With r2SCAN meta-GGA, we obtain for HfSi on BeTe(001) an interfacial energy per unit area (γ_int) of 1.35 J m-2.

Calculations on the interface between ZrNi3 and GaN (10-10) with r2SCAN meta-GGA yield an interfacial energy per unit area (γ_int) of 0.46 J m-2.

With r2SCAN meta-GGA, we obtain for the interface between La and Si (001) an interfacial energy per unit area (γ_int) of -1.81 J m-2.

With r2SCAN meta-GGA, we obtain for K on c-BN(110) an interfacial energy per unit area (γ_int) of 2.78 J m-2.

Calculations on the interface between Lu3Si5 and InAs (001) with r2SCAN meta-GGA yield an interfacial energy per unit area (γ_int) of 0.26 J m-2.

Calculations on ScNiSi on diamond(110) with r2SCAN meta-GGA yield an interfacial energy per unit area (γ_int) of 3.90 J m-2.

Calculations on the interface between LaSi and AlGaSb2 (001) with r2SCAN meta-GGA yield an interfacial energy per unit area (γ_int) of -0.146 J m-2.

Calculations on the interface between HfZn2 and diamond (001) with r2SCAN meta-GGA yield an interfacial energy per unit area (γ_int) of 3.12 J m-2.

Calculations on the interface between PdSn4 and InAlP2 (001) with r2SCAN meta-GGA yield an interfacial energy per unit area (γ_int) of 0.62 J m-2.

With r2SCAN meta-GGA, we obtain for the interface between V3Si and Si (111), with Li segregation an interfacial energy per unit area (γ_int) of 0.53 J m-2.

With r2SCAN meta-GGA, we obtain for the interface between Hf and Si (110) an interfacial energy per unit area (γ_int) of -0.68 J m-2.

Calculations on Ba on CdS(000-1) with r2SCAN meta-GGA yield an interfacial energy per unit area (γ_int) of -4.83 J m-2.